compound & symmetry & theory & bulk modulus B$_{0}$ [GPa] \\
\hline
Sn$_{2}$BeMgP$_{4}$ & #82 & DFT (PBEsol) & 69 \\
BaB$_{4}$S$_{7}$ & #31 & r²SCAN+rVV10 & 73 \\
BiPt$_{2}$Pd$_{4}$ & #12 & r2SCAN meta-GGA & 176 \\
CsHSi2O5 & Pnma & r2SCAN meta-GGA & 30 \\
Pb$_{3}$SnPd$_{8}$Y$_{2}$Mg$_{2}$ & #8 & SevenNet-0 (machine-learned potential) & 89 \\
Ti$_{8}$Cs$_{3}$O$_{8}$N$_{4}$ & #164 & r2SCAN meta-GGA & 130 \\
ZnCu$_{2}$RhBa$_{4}$ & #187 & r²SCAN+rVV10 & 19 \\
Cu$_{2}$RuNb & #123 & DFT (PBEsol) & 214 \\